PBEsol run on rutile tin dioxide in No. 136, +1.5% biaxial strain in the (001) plane finished: energy relative to the unstrained cell = 4.401 meV/atom, mean in-plane stress, positive in tension = 4.088 GPa
PBEsol run on galena (lead(II) sulfide), +3% biaxial strain in the (001) plane, other dimensions held finished: energy relative to the unstrained cell = 20.89 meV/atom, mean in-plane stress, positive in tension = 4.045 GPa
PET-OMat-S+D3(BJ) (machine-learned potential) run on cubic cadmium telluride, +1.5% biaxial strain in the (001) plane, other dimensions held finished: energy relative to the unstrained cell = 3.888 meV/atom, mean in-plane stress, positive in tension = 1.180 GPa
AM05 run on ordered In0.5Al0.5N in No. 156, +1.6% biaxial strain in the (0001) plane, other dimensions held finished: energy relative to the unstrained cell = 7.181 meV/atom, mean in-plane stress, positive in tension = 5.248 GPa